Simulation summary

We ran rev-vdW-DF2 on ordered In0.75Ga0.25Te0.5S0.5 (P3m1) and found that its cell volume is 240.5 Å³, its number of atoms in the cell is 8 and its volume per atom is 30.07 Å³. We ran r²SCAN on La3ZnN2 (P63/mmc) and found that its cell volume V (Z = 2) is 265.1 Å³. When SnHfF6 (Fm-3m) is calculated with r²SCAN, the cell volume V (Z = 4) is 676.4 Å³. When KMnF6 (R-3m) is calculated with r²SCAN, the unit cell volume (hexagonal axes) is 324.0 Å³ and the number of formula units Z is 3. We ran r²SCAN on Cs2Al2P2S (C2/m) and found that its volume of the unit cell is 391.4 Å³ and its number of atoms in the cell is 14. We ran SevenNet-l3i5 (machine-learned potential) on Y3Pt2AuIn3 (P-62m) and found that its unit cell volume (Z = 1) is 202.1 Å³. We ran r²SCAN on CsPdO6Br (P312) and found that its unit cell volume (9 atoms) is 148.1 Å³. We ran r²SCAN on Pd4GaBi (Pmna) and found that its unit cell volume is 207.1 Å³ and its number of atoms in the cell is 12. We ran r2SCAN+SOC on LaNbGe (P4/nmm) and found that its unit cell volume is 141.7 Å³ and its number of formula units Z is 2. When Cs3Cu2HgCl9 (P-3m1) is calculated with r2SCAN+rVV10, the volume of the conventional unit cell is 379.2 Å³ and the number of formula units Z is 1. When AgCu3O2 (Cmce) is calculated with PBE, the cell volume is 352.6 Å³, the number of atoms in the cell is 24 and the volume per atom is 14.69 Å³. We ran rev-vdW-DF2 on Li2CdSiTe4 (I-42m) and found that its unit cell volume is 486.8 Å³ and its number of atoms in the cell is 16. When CuAl4InO8 (R3m) is calculated with r2SCAN+D3(BJ), the cell volume V (hexagonal axes) is 414.6 Å³ and the number of formula units Z is 3. When BaSrSn4 (P2/m) is calculated with r²SCAN, the conventional cell volume is 207.1 Å³ and the number of formula units Z is 1. When HfZr7C4P (R3m) is calculated with LDA, the unit cell volume (hexagonal axes) is 644.1 Å³ and the number of atoms in the cell is 39. We ran r2SCAN+rVV10 on GeSe (P63/mmc) and found that its unit cell volume is 88.53 Å³ and its number of formula units Z is 2.